DFT results

| Compound | Space group | Theory | Result |
|---|---|---|---|
| ZrW₃Se₇Te | P3m1, trigonal | rVV10 | volume of the unit cell (Z = 1) 276.4 Å³ |
| CrNiAl₂ | P4/mmm, tetragonal | MS0 | volume of the unit cell 50.74 Å³; number of formula units Z 1; volume per atom 12.69 Å³ |
| alpha-oxygen (O) | - | r2SCAN+D3(BJ) | volume of the unit cell 71.16 Å³; number of atoms in the cell 4 |
| MnN | P63mc | r2SCAN | volume of the unit cell 44.04 Å³; number of formula units Z 2 |
| Heusler TiAlRu₂ | - | PBEsol | volume of the unit cell 219.3 Å³; number of atoms in the cell 16 |
| TaSi | P6̄m2, hexagonal | HSE06 | volume of the unit cell (Z = 1) 31.50 Å³; volume per atom 15.75 Å³ |
| SnC | P63mc | PBE | volume of the unit cell 131.2 Å³; number of atoms in the cell 8; volume per atom 16.40 Å³ |
| Ba₃AsClBr₂ | P4/mmm, tetragonal | HSE06 | volume of the unit cell 282.8 Å³; number of atoms in the cell 7 |
| TePI | P3m1, trigonal | SCAN+rVV10 | volume of the unit cell (Z = 1) 88.89 Å³ |
| ZrIrAl₅ | P4/mmm, tetragonal | r2SCAN | volume of the unit cell (Z = 1) 118.5 Å³ |
| CoInAlSe4 | I-4 | r2SCAN | volume of the unit cell (14 atoms) 359.9 Å³ |
| AlB2-type YB2 | P6/mmm | r2SCAN | volume of the unit cell (3 atoms) 36.44 Å³ |
| In₂GaP₂As | I4̄m2, tetragonal | r2SCAN | volume of the unit cell (Z = 2) 295.9 Å³; volume per atom 24.66 Å³ |
| Sc₅Mg₂Co₂Pd | P4/mbm, tetragonal | r2SCAN | volume of the unit cell (Z = 2) 390.8 Å³; volume per atom 19.54 Å³ |
| SrCaSn | F4̄3m, cubic | PBEsol0 | volume of the unit cell 459.2 Å³; number of formula units Z 4 |
| Zr2NbSi2 | P4/mbm | r2SCAN | volume of the unit cell 177.6 Å³; number of formula units Z 2 |
| WO3 | P31m | r2SCAN+U | volume of the unit cell (12 atoms) 181.6 Å³ |
| Ag₃IrF₇ | Cm, monoclinic | r2SCAN | volume of the unit cell 318.6 Å³; number of atoms in the cell 22; volume per atom 14.48 Å³ |
| ZrW | Fd-3m | r2SCAN | volume of the unit cell 294.7 Å³; number of formula units Z 8 |
| Cd₅ZnSe₄Te₂ | P3m1, trigonal | PET-OMat-S (machine-learned potential) | volume of the unit cell (12 atoms) 371.0 Å³ |
| BaMgAsF | R3̄m, rhombohedral | r2SCAN+rVV10 | volume of the unit cell (hexagonal axes, Z = 6) 575.5 Å³ |
| SnZnSSe | P3m1, trigonal | vdW-DF2 | volume of the unit cell 125.4 Å³; number of formula units Z 1 |
| ZnSnSe3 | C2221 | r2SCAN+rVV10 | volume of the unit cell (Z = 4) 532.4 Å³ |
| AlSi₆ | Cmmm, orthorhombic | r2SCAN | volume of the unit cell (140 atoms) 2747 Å³ |
| Sc₆VBi₂ | P6̄2m, hexagonal | r2SCAN | volume of the unit cell 214.9 Å³; number of atoms in the cell 9 |
| In3GaN4 | I-42m | LAK | volume of the unit cell 239.8 Å³; number of formula units Z 2 |
| MnCo₂Sn₃ | Cmmm, orthorhombic | r2SCAN | volume of the unit cell (12 atoms) 214.4 Å³ |
| PdIn | Pm3̄m, cubic | LDA | volume of the unit cell 33.70 Å³; number of formula units Z 1 |
| Cd₃MgS₃Se | Amm2, orthorhombic | r2SCAN | volume of the unit cell 409.3 Å³; number of atoms in the cell 16 |
| Ba₂ScNbO₆ | P4/mmm, tetragonal | PBEsol | volume of the unit cell 138.1 Å³; number of atoms in the cell 10 |
| Mn3ZnTe4 | P-43m | r2SCAN+rVV10 | volume of the unit cell (Z = 1) 247.1 Å³ |
| CsRbNiCl5 | Imm2 | r2SCAN | volume of the unit cell 501.6 Å³; number of formula units Z 2 |